First-principles data

| compound | space group | method | remark | result |
|---|---|---|---|---|
| Nb2Co8NiGa | P3m1 | PBEsol | another spin order may be lower | total spin moment 3.66 μB/formula unit |
| yttrium sesquiselenide | Ia-3 | r²SCAN | - | magnetic moment 0.00 μB per formula unit |
| Ag2Mn3NbO8 | C2/m | PBE+U | another spin order may be lower | total magnetic moment per formula unit 3.98 μB |
| ZrAs2 | P4/nmm | r²SCAN | - | magnetic moment 0.00 μB per formula unit |
| HgMnSSe | Cm | PBEsol | not the ground state | net magnetic moment 4.99 μB/formula unit |
| Er3GaO | Pm-3m | HSE06 | another spin order may be lower | net magnetic moment 9.42 μB/formula unit |
| Hf3NbRe3Os | P4mm | r2SCAN+rVV10 | - | net magnetisation 0.00 μB per formula unit |
| BiPd2O4 | P42/mmc | PBE | - | magnetic moment 0.00 μB per formula unit |
| As2TeSe2 | C2/m | r²SCAN | - | magnetic moment 0.00 μB/formula unit |
| RaTm2Se4 | Pnma | r²SCAN | 4f moments left out | magnetic moment per formula unit 0.00 μB |
| Hg3SnSe2F6 | P-3m1 | r2SCAN+rVV10 | - | net magnetic moment 0.00 μB per formula unit |
| half-Heusler UNiSn | - | PBE | - | magnetic moment per formula unit 2.00 μB |